DFT results

## CsMg4SbBi2 in P4/mmm, neutral Bi interstitial (Bi_i), 32-atom cell
r²SCAN results
remark: doubtful
total spin moment ms of the cell: 0.001 μ_B
largest on-site spin moment: 0.000 μ_B

## SrAl2C2 in P-3m1
PET-MAD-S 1.6 (machine-learned potential) results
minimum optical phonon frequency ω_min at the Γ point (imaginary modes negative): 156.7 cm^-1
isotropic average of the lattice thermal conductivity tensor at 300 K: 19.94 W/(m K)
κ_lat ⊥ c at 300 K: 23.29 W/(m K)
lattice thermal conductivity κL along c at 300 K: 13.23 W/(m K)
mean phonon thermal conductivity κph at 300 K, excluding phonon-isotope scattering: 20.11 W/(m K)

## Sc3Al4Ge2 in P-62m
SevenNet-l3i5 (machine-learned potential) results
polycrystalline shear modulus in the Voigt-Reuss-Hill approximation: 30.87 GPa
Young's modulus (Voigt–Reuss–Hill average): 82.15 GPa
elastic stiffness constant C11: 116.9 GPa
elastic stiffness constant C12: 60.06 GPa
elastic stiffness constant C13: 60.69 GPa
elastic stiffness constant C33: 131.5 GPa

## Ba2TlSbO6 in R-3
PET-OMAD-S (machine-learned potential) results
remark: without LO-TO splitting
highest Γ-point phonon frequency: 664 cm^-1

## Rb2C2O4 in Pbam, (010) surface, ending in RbO over C, from the bulk band edges
r²SCAN results
surface ionization potential: 5.18 eV

## Ba2GaGeAs in Pmmn
r2SCAN+rVV10 results
position of the reflectivity dip: 690 nm
dip reflectance: 34 %

## RbCdP in P4/nmm
WC results
computed min. direct gap: 0.327 eV

## EuRhIn2 in Cmcm
r²SCAN results
Eu 5d contribution to N(EF) in states per eV per Eu atom: 0.37
Eu 4f contribution to N(EF) in states per eV per Eu atom: 0.93
Rh 4d contribution to N(EF) in states per eV per Rh atom: 0.51
In 5s contribution to N(EF) in states per eV per In atom: 0.051
In 5p contribution to N(EF) in states per eV per In atom: 0.40

## Ca6Ir2Au in Immm
r²SCAN results
density of states at the Fermi level: 0.42 per eV per atom

## CaZn2As2(0001) [P-3m1] covered by tungsten diboride (0001) [P63/mmc]
r2SCAN+rVV10 with HSE06 band edges results
remark: this method failed a lab check: a barrier's change between two metals on one substrate
φBn: 0.64 eV
φBp: 0.57 eV

## Ag4SrP2 in R-3m
HSE06 results
minimum optical phonon frequency ω_min at the Γ point (imaginary modes negative): 41.04 cm^-1

## CoPd4Au in Pmmm
r²SCAN results
σ_abs/V for a small spherical nanoparticle in water at λ = 400–700 nm: 16 μm²/μm³
σ_abs/V for a small spherical nanoparticle in water at λ = 700–1350 nm: 3.6 μm²/μm³

## BaCdSiSe4 in Ama2
r2SCAN+rVV10 results
E_hull: 0.0 meV atom⁻¹
E_coh per atom: 3.93 eV atom⁻¹
theoretical density: 4.83 g cm⁻³

## Zn5Te4Se in P3m1
HSE06 results
computed Eg (direct): 1.50 eV

## Sc3CoSn in P63/mmc
r²SCAN results
computed energy gap: 0.00 eV

## C14H12CoN4 in C2/c
r2SCAN+rVV10 shifted to the HSE06 gap results
static refractive index n(0): 1.73
ion-clamped dielectric constant: 2.99
RI at 589 nm: 1.77
long-wavelength refractive-index anisotropy: 0.377
optical birefringence at 589 nm: 0.429
Abbe value: 22